DFT results

Within r2SCAN, MgPdCu [P3m1] is found to have a cell volume (6 atoms) of 86.22 Å³. Within r2SCAN, V2OF5 [C2] is found to have a cell volume of 197.9 Å³ and a number of formula units Z of 2.